DFT results

At the PET-OMat-S (machine-learned potential) level, Ga3Al2P2Sb3 (R3m) (+6.75% shear strain between [11-20] and [1-100]) shows a lowest q = 0 optical phonon frequency ν$_{opt}$ (minus sign if imaginary) of 33.11 cm⁻¹.

According to GGA-PBEsol, rhombohedral RbOsF$_6$ (R-3, rhombohedral) has a lowest q = 0 optical phonon frequency ν$_{opt}$ (minus sign if imaginary) of 44.92 cm⁻¹.

At the GGA-PBEsol level, LuCoPO (P4/nmm) (-0.75% biaxial strain in the (001) plane) shows a lowest q = 0 optical phonon frequency ν$_{opt}$ (minus sign if imaginary) of 73.49 cm⁻¹.

According to r²SCAN, tetragonal BSi$_2$P (I-42d, tetragonal) (at 8 GPa) has a lowest q = 0 optical phonon frequency ν$_{opt}$ (minus sign if imaginary) of 210.2 cm⁻¹.

According to GGA-PBEsol, hexagonal Zr$_3$PtRh$_2$Zn$_3$ (P-62m, hexagonal) has a lowest q = 0 optical phonon frequency ν$_{opt}$ (minus sign if imaginary) of 92.39 cm⁻¹, a basal-plane resistivity due to electron-phonon scattering at 300 K of 110.5 μΩ-cm, a phonon-limited resistivity along the c axis at 300 K of 46.69 μΩ-cm, an electron-phonon interaction constant lambda of 0.791 and an electronic MFP λ$_e$ (T = 300 K) of 2.379 nm.

According to GGA-PBEsol, trigonal TlGa$_3$Al$_2$As$_6$ (P3m1, trigonal) has a lowest q = 0 optical phonon frequency ν$_{opt}$ (minus sign if imaginary) of 26.81 cm⁻¹.

At the r²SCAN level, tetragonal CuInSiS$_4$ (I-4, tetragonal) (-1% biaxial strain in the (001) plane) shows a lowest q = 0 optical phonon frequency ν$_{opt}$ (minus sign if imaginary) of 84.97 cm⁻¹, a mean high-frequency relative permittivity of 6.218 and a n$_{avg}$ (long-wavelength limit, mean over directions) of 2.494.

According to GGA-PBEsol, NaAgS (F-43m) has a lowest q = 0 optical phonon frequency ν$_{opt}$ (minus sign if imaginary) of 103.3 cm⁻¹.

At the GGA-PBEsol level, gamma-Sr$_2$GeSe$_4$ (-2.25% biaxial strain in the (001) plane, other dimensions held) shows a lowest q = 0 optical phonon frequency ν$_{opt}$ (minus sign if imaginary) of 39.26 cm⁻¹, a mean high-frequency relative permittivity of 6.785 and a n$_{avg}$ (long-wavelength limit, mean over directions) of 2.605.

At the MACE-MPA-0 (machine-learned potential) level, tetragonal SrScSb (I4/mmm, tetragonal) shows a lowest q = 0 optical phonon frequency ν$_{opt}$ (minus sign if imaginary) of 63.93 cm⁻¹.

According to PET-OMat-S (machine-learned potential), rhombohedral In$_4$GaPAs$_4$ (R3m, rhombohedral) (+4.5% biaxial strain in the (0001) plane) has a lowest q = 0 optical phonon frequency ν$_{opt}$ (minus sign if imaginary) of 33.95 cm⁻¹.

According to HSE, A15 V3Ir (Pm-3n) (+3% uniaxial strain along [001], other dimensions held) has a lowest q = 0 optical phonon frequency ν$_{opt}$ (minus sign if imaginary) of 139.9 cm⁻¹.

According to PET-OMAD-S (machine-learned potential), B19 VPt (Pmma) (+4.5% uniaxial strain along [001], other dimensions held) has a lowest q = 0 optical phonon frequency ν$_{opt}$ (minus sign if imaginary) of 83.67 cm⁻¹.

According to MACE-MPA-0 (machine-learned potential), rhombohedral PbGe$_9$ (R3m, rhombohedral) has a lowest q = 0 optical phonon frequency ν$_{opt}$ (minus sign if imaginary) of 32.44 cm⁻¹.

At the GGA-PBEsol level, hexagonal Cu$_2$Zn$_4$GeSi (P-6m2, hexagonal) shows a lowest q = 0 optical phonon frequency ν$_{opt}$ (minus sign if imaginary) of 45.83 cm⁻¹.

According to r²SCAN, triclinic GaSbSSe$_3$ (P1, triclinic) has a lowest q = 0 optical phonon frequency ν$_{opt}$ (minus sign if imaginary) of 46.88 cm⁻¹, a mean high-frequency relative permittivity of 6.356 and a n$_{avg}$ (long-wavelength limit, mean over directions) of 2.521.